DFT results

PBEsol run on CuAu-ordered InGaSb2 [P-4m2] finished: volume of the conventional unit cell (4 atoms) = 126.1 Å³, volume per atom = 31.53 Å³
BLYP run on Nb2Ta3 [C2/m, #12] finished: volume of the conventional unit cell = 188.1 Å³, number of formula units Z = 2, volume per atom = 18.81 Å³
GFN1-xTB (tight binding) run on Al6As5P [Pm, #6] finished: volume of the conventional unit cell (Z = 1) = 259.0 Å³
r²SCAN+rVV10 run on 3R-indium monoselenide finished: volume of the conventional unit cell (hexagonal axes) = 353.3 Å³, number of formula units Z = 6